According to r2SCAN+rVV10, Pm3TmS6 (space group No. 148) (remark: 4f levels left out) has a convex hull distance ΔE_hull of 55 meV atom⁻¹ and a mass density of 4.94 g cm⁻³.

At the HSE level, F on O's site next to In on Sn's site in rutile SnO2 (space group P42/mnm) shows an E_bind for (F_O-In_Sn)⁺ from F_O⁺ + In_Sn⁰ (positive if bound) of 0.44 eV and an E_bind for (F_O-In_Sn)⁰ from F_O⁺ + In_Sn⁻ (positive if bound) of 0.72 eV.

According to r²SCAN, SrGa4 (space group No. 139) has a lowest zone-centre optic mode frequency (negative when imaginary) of 37.70 cm-1.

At the r2SCAN+U level, FeP3O9 (space group P212121) shows a magnetic moment per atom of 0.00 μB per atom.

According to r2SCAN+rVV10, Ba2Sn3Bi2 (space group No. 12) has a width of the hyperbolic region of 0.00 eV and an average interband contribution to Im(ε) in the 800–2500 nm range of 35.

At the GGA-PBEsol level, In2TeS (space group No. 31) (uniaxial strain ∥ [001]: +2.4%) (remark: without LO-TO splitting) shows a highest Γ-point phonon frequency of 268 cm-1.

At the r²SCAN level, ScZr6Zn2 (space group No. 12) shows an ε2^inter(3 eV) of 16 and an ε2^inter(5 eV) of 7.1.

According to GGA-PBEsol, MoN2 (space group No. 194) (uniaxial strain ∥ [1-100]: +2.4%) has an energy difference ΔE with respect to the unstrained lattice of 7.190 meV atom⁻¹ and an applied uniaxial stress (σ > 0 for tension) of 10.69 GPa.

According to HSE, the nitrogen–yttrium complex (NO–YZr) in ZrSiO4 (space group No. 141) has a metastable (3+/2+) charge transition level above the VBM of 1.57 eV and a metastable (3+/2+) charge transition level below the CBM of 4.89 eV.

At the r²SCAN level, Pu3As2N2 (space group No. 12) shows an absolute value of the spin moment μS at the N site (SOC included) of 0.24 μB.

According to r²SCAN, the (01-12) PbCoMnF6 surface (space group No. 146) has a surface energy γ of 0.47 J/m².

At the r2SCAN+D4 level, β-CdTeO3 shows an enthalpy of formation of -1.28 eV atom⁻¹. In the lab, CdTeO3 (phase not stated) shows a formation enthalpy of -645.6 kJ/mol (crystalline).

According to HSE, Na2MnSnI6 (space group No. 146) has a computed Eg^dir of 2.99 eV and a bandgap calculated with spin–orbit coupling (SOC) of 2.80 eV.

According to r2SCAN with HSE06 band edges, the boron vacancy (VB) in Cu2AlBSe4 (space group No. 82) (growth conditions most conducive to defect formation) has a ΔEf(q = -3) with the Fermi energy at the VBM of 4.47 eV.

At the r²SCAN level, Sc3Ga2Al2N7 (space group R-3m) shows an enthalpy of formation of -1.34 eV atom⁻¹.

According to r2SCAN shifted to the HSE06 gap, Ac3Mg2VO9 (space group No. 164) has a n(0) of 2.22, an electronic contribution to the dielectric constant of 4.95, a 589 nm refractive index of 2.34, a birefringence Δn at long wavelengths of 0.027, a refractive-index anisotropy at 589 nm of 0.042 and a direct absorption onset at α = 1 μm⁻¹ of 2.74 eV.